First-principles data

r2SCAN with spin–orbit coupling gives electrons in Sr2CrN3 in P-1 (remark: The undoped crystal's own electrons and holes change the coefficient by 10 μV/K or more up to 10¹⁹ per cm³ at 900 K, and the second set's often at heavier doping and lower temperature too. Those values hang on the gap, and on giving electrons and holes the same relaxation time. r2SCAN usually makes a gap too narrow. HSE06 gives these bands a gap of 1.94 eV) a Seebeck coefficient at 600 K (doping 1e+18 per cm³) of -699 μV/K, a Seebeck coefficient at 600 K (doping 1e+19 per cm³) of -506 μV/K, a Seebeck coefficient at 600 K (doping 1e+20 per cm³) of -308 μV/K and a Seebeck coefficient at 600 K (doping 1e+21 per cm³) of -123 μV/K.